DFT results

When thortveitite-type Sc2Ge2O7 in C2/m is calculated with r²SCAN, the total magnetic moment per formula unit is 0.00 μB.

We ran r2SCAN+D4 on C15 TaV2 and found that its total spin moment per formula unit is 0.00 μB.

We ran r2SCAN+rVV10 on GaAlSi2Se2 in R-3m, No. 166 and found that its net magnetic moment is 0.00 μB/formula unit.

When the Na-Pt-Tl compound NaPtTl in F-43m, No. 216 is calculated with r²SCAN, the magnetic moment is 0.00 μB per formula unit.